Calculated properties

RbAuUTeSe2 (Cmcm) | r2SCAN+rVV10 | conduction-band density-of-states effective mass 5.9 m0 | conduction-band effective DOS at 300 K 3.6e+20 cm⁻³ | energy separation to the next conduction band of the same spin 0.01 eV | effective hole mass 1.6 m0 | density of states effective mass of holes 2.5 m0 | effective density of states in the valence band at 300 K 9.8e+19 cm⁻³
Sr2YMoO6 (No. 14) | r2SCAN+U | m* of holes at 7° from the normal to (001) 2.2 m0 | hole effective mass along the b axis 3.5 m0 | valence-band hole effective mass at an angle of 7° to a 13 m0
a-Al0.56Si0.34Y0.1O1.67 | r2SCAN+rVV10 (remark: a learned potential made the glass) | harmonic lattice specific heat CV at 500 K 0.904 kJ/(kg K) | harmonic lattice specific heat CV at 600 K 0.955 kJ/(kg K)
MgSbS2Cl (C2/m) | DFT (r2SCAN) (remark: doubtful) | conduction-band effective mass 0.43 m0
Sc2MgCoC (P4/mmm) | DFT (r2SCAN) | N_3d(EF) of Sc in states/(eV·Sc atom) 0.59 | N_3d(EF) of Co in states/(eV·Co atom) 0.44 | N_2p(EF) of C in states/(eV·C atom) 0.099
Tl3NdAc2Te6 (No. 12) | r2SCAN+rVV10 | effective mass of electrons at an angle of 3° to the crystallographic a axis 0.40 m0 | effective mass of electrons along the crystallographic b axis 0.55 m0 | conduction-band effective mass at 3° from the normal to the (001) plane 1.4 m0
Sc2O3(100)/PtS(101) interface | r2SCAN+rVV10 with HSE06 band edges | VBO (Sc2O3 relative to PtS) -2.45 eV | CBO (Sc2O3 relative to PtS) 1.67 eV
LaY3Sb4 (Cmmm) | r2SCAN+rVV10 | net magnetization 0.0 μ_B/atom